Computed values

compound; space group; functional; result
lutetium chromium boride LuCrB4; Cmmm; PBEsol+DMFT; electronic specific-heat coefficient γ 1.440 mJ/(mol K²)
lanthanum yttrium ruthenium phosphide LaYRu4P4; P4/mmm; DFT (r2SCAN); "energy above the convex hull 0.0 meV/atom; atomisation energy per atom 5.82 eV per atom; DOS(EF) 0.37 per eV per atom; band-structure Sommerfeld coefficient γ_band 8.7 mJ/(mol K²); mass density 7.52 g/cm^3"
tantalum vanadium gallium carbide Ta3VGa2C2; P3m1; DFT (r2SCAN); "energy above the convex hull 16 meV/atom; atomisation energy per atom 6.75 eV per atom; DOS(EF) 0.38 per eV per atom; band-structure Sommerfeld coefficient γ_band 7.20 mJ/(mol K²); mass density 11.54 g/cm^3; formation enthalpy with spin-orbit coupling -0.567 eV per atom"
Co2Si3P; P-4m2; DFT (r2SCAN); "energy above the convex hull 64 meV/atom; atomisation energy per atom 4.84 eV per atom; DOS(EF) 0.25 per eV per atom; band-structure Sommerfeld coefficient γ_band 3.54 mJ/(mol K²); mass density 5.21 g/cm^3"
MoPt3; I4/mmm; PBEsol+DMFT; electronic specific-heat coefficient γ 8.228 mJ/(mol K²)
intermetallic YTa2Ru2; I4/mmm; DFT (r2SCAN); "energy above the convex hull 79 meV/atom; atomisation energy per atom 6.85 eV per atom; DOS(EF) 0.62 per eV per atom; band-structure Sommerfeld coefficient γ_band 7.30 mJ/(mol K²); mass density 10.84 g/cm^3; formation enthalpy with spin-orbit coupling -0.327 eV per atom"
intermetallic Er2Mg3Ru; P4/mmm; DFT (r2SCAN); "energy above the convex hull 0.0 meV/atom; DOS(EF) 0.41 per eV per atom; band-structure Sommerfeld coefficient γ_band 5.82 mJ/(mol K²); mass density 6.11 g/cm^3"
intermetallic TaRhCoCd; I-4m2; PBEsol+DMFT; electronic specific-heat coefficient γ 4.684 mJ/(mol K²)
copper mercury indium telluride CuHgInTe3; Cm; r2SCAN+rVV10; "Cv (T = 50 K) 76.8 J/(mol K); Cv (T = 100 K) 120.6 J/(mol K); Cv (T = 200 K) 141.0 J/(mol K); Cv (T = 298 K) 145.8 J/(mol K); Cv (T = 600 K) 148.8 J/(mol K); Cv (T = 1000 K) 149.4 J/(mol K)"
yttrium magnesium nickel germanide Y2MgNi4Ge3; P-4m2; DFT (r2SCAN); "energy above the convex hull 38 meV/atom; atomisation energy per atom 4.64 eV per atom; DOS(EF) 0.56 per eV per atom; band-structure Sommerfeld coefficient γ_band 13.3 mJ/(mol K²); mass density 6.73 g/cm^3"
intermetallic Ta2RuAl3; P63/mmc; PBEsol+DMFT; electronic specific-heat coefficient γ 10.932 mJ/(mol K²)
Ag3Sn co-doped with Au (4 of 18 Ag sites) and In (1 of 6 Sn sites); -; DFT (r2SCAN); "volume change on formation from the elements -5.48 %; formation enthalpy -0.0545 eV/atom; ΔE vs. competing phases 0.029 eV/atom"